Calculated properties

Mg3Al2Si3O12 (space group Ia-3d)
functional: r²SCAN
density: 3.57 g/cm³
energy relative to competing phases: 17 meV per atom
cohesive energy: 6.13 eV/atom
experiment: density 3.58 g/cm³ (pyrope, garnet)

Ag3Mg2RuO6 (space group C2/m)
functional: r²SCAN
remark: elastically unstable
density: 6.74 g/cm³

Gd2O5V (space group #62)
functional: r2SCAN+U
density: 6.72 g/cm³
energy relative to competing phases: -3 meV per atom

batisite (BaNa2O14Si4Ti2) (space group #46)
functional: r²SCAN
density: 3.48 g/cm³
experiment: density 3.432 g/cm³ (batisite)